{"formula": "cubic SrFeO3", "xc": "GGA-PBEsol", "cell volume V [Å³]": 54.54, "number of atoms in the cell": 5, "volume per atom [Å³]": 10.91}
{"formula": "Cu2NiSn intermetallic", "sg": "Fm-3m", "xc": "vdW-DF2", "cell volume V (Z = 4) [Å³]": 250.2}
{"formula": "ZnCo3Ge2", "sg": "P6/mmm", "xc": "GGA-PBEsol", "cell volume V (Z = 1) [Å³]": 80.56}
{"formula": "CaAg6Sn6 intermetallic", "sg": "Immm", "xc": "r2SCAN meta-GGA", "cell volume V [Å³]": 578.5, "number of formula units Z": 2}
{"formula": "CaGa2P2 (calcium gallium phosphide)", "sg": "R-3m", "xc": "GGA-PBE", "cell volume V (hexagonal axes) [Å³]": 322.2, "number of formula units Z": 3, "volume per atom [Å³]": 21.48}
{"formula": "Li2CrBr4 (lithium chromium bromide)", "sg": "C2/m", "xc": "HSE06 hybrid DFT", "cell volume V [Å³]": 337.7, "number of atoms in the cell": 14}
{"formula": "Sn2Cu intermetallic", "sg": "P-3m1", "xc": "rVV10", "cell volume V (3 atoms) [Å³]": 70.20}
{"formula": "Al2PAs", "sg": "P3m1", "xc": "SevenNet-l3i5 (machine-learned potential)", "cell volume V [Å³]": 88.18, "number of formula units Z": 1}
{"formula": "Mg3V2O8 (magnesium vanadium oxide)", "sg": "Cmce", "xc": "HSEsol", "cell volume V (Z = 4) [Å³]": 559.0, "volume per atom [Å³]": 10.75}
{"formula": "RhCu2In intermetallic", "sg": "P4/mmm", "xc": "r2SCAN+D3(BJ)-ATM+SOC", "cell volume V (4 atoms) [Å³]": 56.25}
{"formula": "Ga6Se5S", "sg": "Cm", "xc": "r2SCAN+D3(BJ)", "cell volume V (24 atoms) [Å³]": 575.9}
{"formula": "ZrTiSi2O8", "sg": "I-4m2", "xc": "HSEsol", "cell volume V [Å³]": 242.4, "number of formula units Z": 2}
{"formula": "Zr4NiCo intermetallic", "sg": "I422", "xc": "r2SCAN meta-GGA", "cell volume V [Å³]": 218.8, "number of atoms in the cell": 12}
{"formula": "MoNi2 intermetallic", "sg": "Fd-3m", "xc": "EAM (force field)", "cell volume V (Z = 8) [Å³]": 307.1}
{"formula": "Ca2Rh intermetallic", "sg": "Fm-3m", "xc": "r2SCAN meta-GGA", "cell volume V [Å³]": 326.9, "number of atoms in the cell": 12}
{"formula": "ordered Cd0.5Zn0.5S0.5Se0.5", "sg": "P3m1", "xc": "PBE+D3", "cell volume V (4 atoms) [Å³]": 94.36}
{"formula": "LaPtNi2Pd2 intermetallic", "sg": "Cmmm", "xc": "SG4", "cell volume V [Å³]": 196.0, "number of formula units Z": 2}
{"formula": "PbSrSn2O6", "sg": "P4/mmm", "xc": "r2SCAN meta-GGA", "cell volume V (10 atoms) [Å³]": 134.7}
{"formula": "LaInS3 (lanthanum indium sulfide)", "sg": "P21/m", "xc": "r2SCAN+rVV10", "cell volume V (Z = 2) [Å³]": 262.7}
{"formula": "β-brass (CuZn)", "sg": "Pm-3m", "xc": "PW91", "cell volume V (Z = 1) [Å³]": 26.05}
{"formula": "MoWAl intermetallic", "sg": "I4mm", "xc": "LAK", "cell volume V (Z = 2) [Å³]": 95.24}
{"formula": "TiGe2TaO6", "sg": "Fm-3m", "xc": "GGA-PBEsol", "cell volume V [Å³]": 479.5, "number of formula units Z": 4}
{"formula": "ordered TiSSe0.25Te0.75", "sg": "Pm", "xc": "r2SCAN+D3(BJ)", "cell volume V [Å³]": 280.5, "number of atoms in the cell": 12}
{"formula": "Ho3Ni2Si3 (holmium nickel silicide)", "sg": "Cmcm", "xc": "r2SCAN meta-GGA", "cell volume V (Z = 4) [Å³]": 569.6}
{"formula": "Ni2CuC2 (nickel copper carbide)", "sg": "R-3m", "xc": "r2SCAN meta-GGA", "cell volume V (hexagonal axes) [Å³]": 286.8, "number of formula units Z": 6}
{"formula": "Sc2BN3", "sg": "Immm", "xc": "GGA-PBE", "cell volume V (Z = 2) [Å³]": 118.8}
{"formula": "Lu3Bi2Zr3O8 (lutetium bismuth zirconium oxide)", "sg": "P4/mmm", "xc": "r2SCAN meta-GGA", "cell volume V (16 atoms) [Å³]": 247.2, "volume per atom [Å³]": 15.45}
{"formula": "Na2AgAsO4", "sg": "I-4", "xc": "GGA-PBEsol", "cell volume V (16 atoms) [Å³]": 223.6, "volume per atom [Å³]": 13.98}
{"formula": "WMnFeGa", "sg": "F-43m", "xc": "AM05", "cell volume V (Z = 4) [Å³]": 194.4}
{"formula": "Pd3Au4", "sg": "Immm", "xc": "GGA-PBEsol", "cell volume V (Z = 2) [Å³]": 222.1}
{"formula": "Al4BN5", "sg": "R3m", "xc": "GGA-PBEsol", "cell volume V (hexagonal axes, Z = 3) [Å³]": 287.8, "volume per atom [Å³]": 9.593}
{"formula": "C10H10Br2N2Pd", "sg": "C2/m", "xc": "r2SCAN+rVV10", "cell volume V [Å³]": 585.1, "number of formula units Z": 2}